[r2SCAN] Fe1 Mg1 Y3 [C2/m, monoclinic] (remark: With all its spins parallel, the crystal lies 24 meV per spin above this order in r2SCAN, which is far more than in the model. So its spins don't follow the model, and none of these values can be relied on): mean spins within spheres (Fe) = 2.49 μB
[r2SCAN] Ba3LaMg4 [P4/mmm]: magnetic moment = 0.03 μB/atom
[r2SCAN] MgAg5Sb [P4/mmm], 121Sb Mössbauer spectrum: isomer shift against InSb (Sb) = -1.20 mm/s, quadrupole coupling (Sb) = -3.37 mm/s, field gradient Vzz (Sb) = 7.69 ×10²¹ V/m², field gradient's asymmetry (Sb) = 0.00
[r2SCAN] BaMn2PN [Cmcm]: formation energy = -0.84 eV/atom
[r2SCAN] Mg2B2O5 [P21/c]: electron density of states mass = 0.49 m_e, effective density of conduction states at 300 K = 8.6e+18 per cm³, distance to the next conduction band = 0.90 eV, hole mass = 18 m_e, hole density of states mass = 22 m_e, effective density of valence states at 300 K = 2.6e+21 per cm³
[r2SCAN+rVV10] As3 B1 Ga1 In1 [Imm2, orthorhombic]: calculated widest gap near the Fermi level = 0.272 eV, calculated gap between filled and empty levels = 0.272 eV
[r2SCAN] Cu1 O6 Ru1 Sr2 [Cm, monoclinic] (remark: may be too low, without LO-TO splitting): highest phonon frequency = 694 cm-1
[r2SCAN] Cd1 K2 Si1 [Cmcm, orthorhombic]: nearest neighbours (Cd–Si) = 2.55 Å, nearest neighbours (K–K) = 3.56 Å
[PBEsol+DMFT at 600 K] alpha-ferric oxide: share of one kind of magnetic ion in the states at the poorer edge of the gap by DMFT = 40 %
[r2SCAN] Sc6Ga2Al [P-62m]: width of hyperbolic range = 0.00 eV, mean interband ε2 from 800 to 2500 nm = 25
[r2SCAN] chromium gallium carbide MAX phase, biaxial ε∥ = -2%, (0001) plane: strain normal to the (0001) plane = 1.539 %
[r2SCAN] Fe5 Pd1 Pt6 [Cmmm, orthorhombic]: volume = 14.2 Å³/atom